DFT results

At the DFT-r2SCAN level, Pb2CdSe2Te in No. 8 shows a cell volume V (12 atoms) of 346.9 Å³.
According to MACE-MPA-0 (machine-learned potential), HfCo4Al8 in No. 139 has a cell volume of 357.6 Å³ and a number of atoms in the cell of 26.
At the SCAN level, TiC in No. 194 shows a unit cell volume (4 atoms) of 48.12 Å³.
According to DFT-r2SCAN, Ca47Sc2Al17 in P1 has a volume of the conventional unit cell of 2124 Å³ and a number of atoms in the cell of 66.